Computed values

GaAlN2 (space group No. 156) by PET-MAD-S 1.6 (machine-learned potential) -> unit cell volume 43.61 Å³, number of atoms in the cell 4, volume per atom 10.90 Å³
Cu(OH)Br (space group No. 139) by r2SCAN+rVV10 -> unit cell volume 200.3 Å³, number of atoms in the cell 16, volume per atom 12.52 Å³
LiAgGa2Te4 (space group No. 82) by r2SCAN -> unit cell volume (Z = 2) 485.2 Å³
Mg2CdZnS4 (space group No. 1) by r2SCAN -> unit cell volume 538.5 Å³, number of formula units Z 3